[DFT-r2SCAN] Ti3GeO8 (space group No. 21): computed bandgap energy = 2.79 eV
[DFT-HSE06] α-cristobalite BeF2 (space group P41212), (001) surface, 6.6 Å film: computed bandgap energy = 9.10 eV